Computed values

a Rb5TlSe4(031) slab (Pmmn, no. 59) was studied in r²SCAN+rVV10 (remark: may be polar), where its surface energy per unit area equals 0.27 J/m².

a Mg3YZn3(0001) slab (P63/m, no. 176) (4.5-Å-thick slab) was studied in PBEsol, where its surface energy per unit area equals 0.94 J/m².

Within r2SCAN, the (111) surface of GdCu (Pm-3m) (ending in half a plane of Cu over Gd) is found to have a surface energy per unit area of 1.23 J/m².

The (0001) surface of Sc2Zr7N10 (R-3m) was studied in r2SCAN, where its surface energy per unit area equals 0.40 J/m².

The (01-11) surface of Mg3BeGa5 (P321) was studied in r2SCAN, where its surface energy per unit area equals 0.90 J/m².

Within r2SCAN, a Hf5Sb3(11-20) slab (P63/mcm, no. 193) is found to have a surface energy per unit area of 1.19 J/m².

a Sc6Al2O(111) slab (Fm-3m, no. 225) (5.1-Å-thick slab) was studied in SevenNet-0 (machine-learned potential), where its surface energy per unit area equals 1.33 J/m².

Within r2SCAN, a TiMo2In(001) slab (P4/nmm, no. 129) is found to have a surface energy per unit area of 0.29 J/m².

Within r2SCAN, a Sc5Bi4Se(112) slab (I4/mmm, no. 139) is found to have a surface energy per unit area of 0.55 J/m².

a Sr2BiVO6(010) slab (Cmc21, no. 36) was studied in r2SCAN, where its surface energy per unit area equals 0.58 J/m².

Within r2SCAN, a CdAlSiAs3(001) slab (C2221, no. 20) is found to have a surface energy per unit area of 0.82 J/m².

Within r2SCAN, the (110) surface of CaY2S4 (Fd-3m) is found to have a surface energy per unit area of 0.81 J/m².

Within PET-MAD-S 1.6 (machine-learned potential), a Hf3Al2(100) slab (P42/mnm, no. 136) (15.0-Å-thick slab) is found to have a surface energy per unit area of 2.19 J/m².

The (100) face of AlAsO4 (aluminum arsenate) (Cmmm, no. 65) (15.0-Å-thick slab) was studied in r²SCAN+rVV10, where its surface energy per unit area equals 2.83 J/m².

Within r²SCAN+rVV10, a BaLaAgTe2S(130) slab (Cmcm, no. 63) (top layer Ag, then S) is found to have a surface energy per unit area of 0.51 J/m².

Within r²SCAN+U, a Cs2KCoF6(110) slab (Immm, no. 71) (top layer a half layer of Cs, then F) is found to have a surface energy per unit area of 0.41 J/m².

Within r2SCAN, a Sc2Sn2O7(12-1) slab (P21/c, no. 14) (remark: may be polar) is found to have a surface energy per unit area of 1.09 J/m².

a Th4AuAs3(01-18) slab (R-3m, no. 166) was studied in r²SCAN+rVV10, where its surface energy per unit area equals 1.12 J/m².

a Ni5In(11-20) slab (P6/mmm, no. 191) was studied in r2SCAN, where its surface energy per unit area equals 1.61 J/m².

Within r²SCAN+rVV10, an InGe2Sb(112) slab (I-42d, no. 122) is found to have a surface energy per unit area of 0.68 J/m².

Within r2SCAN, a ZrNbO4(100) slab (C2/m, no. 12) (top layer O, then Nb, O and O) is found to have a surface energy per unit area of 1.11 J/m².

Within r²SCAN+U, a LiFe2F7(100) slab (P21/c, no. 14) is found to have a surface energy per unit area of 0.34 J/m².

Within r2SCAN, a Zr3GaC(023) slab (Cmcm, no. 63) is found to have a surface energy per unit area of 2.00 J/m².

Within r²SCAN+D4, a Li14Pt5B10C10(0001) slab (R-3m, no. 166) is found to have a surface energy per unit area of 0.20 J/m².

Within r2SCAN, a Ni2Ga3(10-10) slab (P-3m1, no. 164) (NM calculation) is found to have a surface energy per unit area of 1.55 J/m².

Within MACE-MPA-0 (machine-learned potential), the (100) surface of Y4SiSe3 (I4/mmm) (5.7 Å film) is found to have a surface energy per unit area of 0.62 J/m².

a Pb2Ni3O9(411) slab (I23, no. 197) was studied in r2SCAN, where its surface energy per unit area equals 0.99 J/m².

The (110) surface of BaCaZnAs2 (Cmc21) (4.2 Å film) was studied in r2SCAN (remark: doubtful: it includes the strain energy of another functional's geometry), where its surface energy per unit area equals 0.69 J/m².

Within r2SCAN, an Ag3CuO2(10-11) slab (R-3m, no. 166) (top layer a half layer of Ag, then O) is found to have a surface energy per unit area of 0.69 J/m².

a Ti3IrO(130) slab (Cmcm, no. 63) was studied in r2SCAN, where its surface energy per unit area equals 1.90 J/m².

a CuV8O20(001) slab (Amm2, no. 38) was studied in r2SCAN (remark: may be polar), where its surface energy per unit area equals 0.21 J/m².

a SrFe3(P2O7)2(100) slab (P21/c, no. 14) (top layer O (out of PO), then a half layer of Sr, P (out of PO) and O) was studied in r²SCAN+U, where its surface energy per unit area equals 0.80 J/m².